Simulation summary

SrYScTe4 (space group P2/m), at 300 K by r2SCAN+rVV10 -> κ_L along a 3.6 W m-1 K-1, lattice thermal conductivity along [010] 3.9 W m-1 K-1, c-axis lattice thermal conductivity 2.3 W m-1 K-1
hexagonal Al₅Mn (space group P6̄2m) by vdW-DF3-opt1 -> lowest optical phonon frequency at Γ (imaginary shown as negative) 156.3 cm^-1
triclinic MoSc₂MgO₆ (space group P1) by r2SCAN+U and HSE06 -> highest longitudinal piezoelectric constant e 0.69 C m⁻², longitudinal piezoelectric d constant maximised over direction 2.9 pC/N, max. piezo charge constant d (shear mode) 4.6 pC/N, hydrostatic d coefficient magnitude 2.6 pC/N, effective g_33 along the optimum direction 19.1 mV m/N, largest squared thickness coupling factor 1.3 %
monoclinic Sr₄Sb₂O (space group P2₁/m) by r2SCAN+rVV10 -> B/G ratio 1.60, longitudinal wave velocity 3.51 km s⁻¹, transverse wave speed c_T 2.05 km s⁻¹, Debye velocity 2.27 km s⁻¹, Debye temperature 212 K, minimal lattice thermal conductivity (k_min) 0.41 W m-1 K-1
tetragonal AgPt₃Sr₂Si₄ (space group P4̄m2) by r2SCAN meta-GGA -> electronic density of states at the Fermi level N(E_F) 0.40 per eV per atom
monoclinic silver indium tungstate (space group C2/c), evaluated at temperature T = 600 K by r2SCAN meta-GGA -> median heat-carrier speed in the least thermally conductive direction 1.6 km s⁻¹, κ-weighted median phonon lifetime for transport along the least conductive direction 5.2 ps
orthorhombic B₃P₂N (space group Cmcm) by vdW-DF3-opt1 -> bulk modulus B 89 GPa
rhombohedral hexalithium uranate (space group R3̄m), +3% uniaxial strain parallel to [11̄00] by HSE06+BSE (remark: doubtful) -> binding energy E_bind of the lowest momentum-direct exciton 2.240 eV